With DFT-r2SCAN, we obtain for TaZr3C4 [Pm-3m] a volume of the conventional unit cell (Z = 1) of 99.88 Å³ and a volume per atom of 12.49 Å³.
Calculations on Ti3Co2RuSi3 [Cm] with DFT-PBEsol yield a unit-cell volume (18 atoms) of 264.6 Å³ and a volume per atom of 14.70 Å³.
Calculations on L12 Pt3Pb [Pm-3m] with DFT-r2SCAN yield a unit cell volume of 68.60 Å³ and a number of formula units Z of 1.
With DFT (LDA), we obtain for Si a volume of the conventional unit cell (8 atoms) of 158.6 Å³.
Calculations on ordered Mg0.5Cd0.5WO4 [P2] with PET-OMat-S (machine-learned potential) yield a conventional cell volume (12 atoms) of 148.6 Å³.
With DFT-r2SCAN, we obtain for BaAl4 [I4/mmm] a conventional cell volume of 236.5 Å³, a number of formula units Z of 2 and a volume per atom of 23.65 Å³.
Calculations on B20 RuGe with r2SCAN+D4 yield a volume of the unit cell of 113.4 Å³, a number of formula units Z of 4 and a volume per atom of 14.17 Å³.
With DFT-r2SCAN, we obtain for Ta6AuSb [P-4m2] a unit cell volume of 288.3 Å³ and a number of atoms in the cell of 16.
Calculations on AcInTe2 [R-3m] with r2SCAN+rVV10 yield a unit cell volume (hexagonal axes) of 468.8 Å³, a number of formula units Z of 3 and a volume per atom of 39.07 Å³.
Calculations on Cs2MnI6 [Fm-3m] with DFT-PBEsol yield a volume of the unit cell of 1405 Å³ and a number of atoms in the cell of 36.
Calculations on RuWP2 [P63/mmc] with SOGGA yield a unit cell volume (Z = 2) of 111.4 Å³.
With PET-OMat-S (machine-learned potential), we obtain for CoAu3Ta4 [P-3m1] a unit cell volume (8 atoms) of 154.4 Å³ and a volume per atom of 19.30 Å³.
Calculations on Sc2InN3 [Immm] with RPBE yield a unit cell volume (Z = 2) of 148.1 Å³ and a volume per atom of 12.35 Å³.
Calculations on antifluorite Na2O with DFT-PBEsol yield a unit cell volume (12 atoms) of 169.3 Å³.
Calculations on BaSrNI [R3m] with SevenNet-l3i5 (machine-learned potential) yield a cell volume (hexagonal axes, Z = 3) of 363.5 Å³.
With DFT-r2SCAN, we obtain for Ca3Zr2O7 [I4/mmm] a unit cell volume of 339.4 Å³, a number of formula units Z of 2 and a volume per atom of 14.14 Å³.
With DFT-r2SCAN, we obtain for Li2WO4 [R-3] a unit cell volume (hexagonal axes) of 1700 Å³ and a number of atoms in the cell of 126.
With PET-OMAD-S (machine-learned potential), we obtain for Sr2MoWO8 [I-4] a cell volume of 345.4 Å³ and a number of formula units Z of 2.
With DFT-PBE, we obtain for In2Ni3Sn2 [C2/m] a unit cell volume (Z = 2) of 261.7 Å³.
With DFT-r2SCAN, we obtain for Y8IrIn2 [C2/m] a cell volume V (Z = 2) of 626.6 Å³.
With GAM, we obtain for Ti3TaMg2C2 [P3m1] a volume of the conventional unit cell (Z = 1) of 121.4 Å³.
Calculations on Na4UO5 [I4/m] with DFT-PBEsol yield a unit cell volume (20 atoms) of 262.5 Å³.
Calculations on Ba4Cu2Si21 [Ama2] with DFT-r2SCAN yield a cell volume of 2212 Å³, a number of formula units Z of 4 and a volume per atom of 20.48 Å³.
Calculations on TiSi [P4/mmm] with SCAN yield a unit cell volume (Z = 1) of 28.75 Å³ and a volume per atom of 14.38 Å³.
Calculations on YIn2AlO6 [R3] with SevenNet-0 (machine-learned potential) yield a volume of the unit cell (hexagonal axes, Z = 3) of 374.4 Å³ and a volume per atom of 12.48 Å³.
With PET-OMAD-S (machine-learned potential), we obtain for Cu7Zn [P2/m] a unit cell volume (8 atoms) of 92.47 Å³.
Calculations on Mg3CdZn2Te6 [Pm] with SevenNet-l3i5 (machine-learned potential) yield a unit cell volume of 398.1 Å³ and a number of atoms in the cell of 12.
Calculations on CsMgBeClF4 [F-43m] with DFT-HSE06 yield a cell volume (Z = 4) of 518.1 Å³ and a volume per atom of 16.19 Å³.
With DFT-PBEsol, we obtain for MgZr3 [Pmmn] a unit cell volume (8 atoms) of 174.6 Å³.
With DFT-PBEsol, we obtain for Ge2Si3 [Cm] a unit cell volume of 420.2 Å³ and a number of formula units Z of 4.
With DFT-PBE, we obtain for MgPb [R-3m] a unit cell volume (hexagonal axes, 6 atoms) of 161.6 Å³.
Calculations on Nb2VCu [Ama2] with DFT-r2SCAN yield a cell volume V (Z = 4) of 247.8 Å³.